* Ge2S3 [No. 63]: r2SCAN+rVV10 cell volume V (40 atoms) 978.8 Å³
* BiGaB2O6 [No. 5]: DFT-HSE06 cell volume V (20 atoms) 292.2 Å³
* Nb5Se4 [No. 87]: GFN1-xTB (tight binding) cell volume V 325.2 Å³, number of atoms in the cell 18
* AlBAs2 [No. 160]: DFT-PBEsol cell volume V (hexagonal axes, Z = 6) 434.5 Å³, volume per atom 18.11 Å³
* GaZnPt4Si [No. 123]: DFT-PBEsol cell volume V (7 atoms) 103.4 Å³
* SnTiSr2O6 [No. 225]: DFT-PBEsol cell volume V (40 atoms) 504.5 Å³
* MgCdSSe [No. 156]: HISS cell volume V 306.6 Å³, number of formula units Z 3
* Sn2Sb2Te3S2 [Cm]: DFT-PBEsol cell volume V 533.3 Å³, number of formula units Z 2
* Au3Rb3Sb2 [No. 166]: r2SCAN+rVV10 cell volume V (hexagonal axes) 774.0 Å³, number of formula units Z 3, volume per atom 32.25 Å³
* Mn2PbCl6 [No. 162]: DFT-r2SCAN cell volume V 231.1 Å³, number of formula units Z 1
* Au2BaS8O28 [No. 5]: r2SCAN+rVV10 cell volume V (Z = 2) 1159 Å³
* Al2InP3 [No. 44]: PET-OMAD-S+D3(BJ) (machine-learned potential) cell volume V 256.5 Å³, number of atoms in the cell 12
* Sn2ZnSb2 [No. 12]: r2SCAN+rVV10 cell volume V 638.8 Å³, number of formula units Z 4, volume per atom 31.94 Å³
* WTa2N3 [No. 190]: r2SCAN+SOC cell volume V (12 atoms) 134.4 Å³, volume per atom 11.20 Å³
* half-Heusler SnPtTi: DFT-PBE cell volume V 241.2 Å³, number of formula units Z 4, volume per atom 20.10 Å³
* InZrSc2 [No. 25]: DFT-r2SCAN cell volume V (Z = 1) 92.63 Å³
* GaAlF6 [No. 123]: DFT-PBEsol cell volume V 103.7 Å³, number of formula units Z 1
* Zn2AgMgTe4 [No. 40]: PET-OMat-S (machine-learned potential) cell volume V 1004 Å³, number of atoms in the cell 32
* COS [No. 160]: MACE-MPA-0+D3(BJ) (machine-learned potential) cell volume V (hexagonal axes) 209.2 Å³, number of atoms in the cell 9
* Ti4MoRu3 [P4/mmm]: PET-OMat-S (machine-learned potential) cell volume V 119.3 Å³, number of atoms in the cell 8
* Co3Sc2Si5 [No. 15]: DFT-r2SCAN cell volume V (Z = 4) 542.0 Å³
* ordered RuGa0.5Al0.5 [No. 225]: DFT (LDA) cell volume V 208.2 Å³, number of atoms in the cell 16
* GaAl2PAs2 [P3m1]: PET-OMAD-S (machine-learned potential) cell volume V (6 atoms) 131.9 Å³
* Na2AgSb [Cmcm]: r2SCAN+rVV10 cell volume V 410.9 Å³, number of formula units Z 4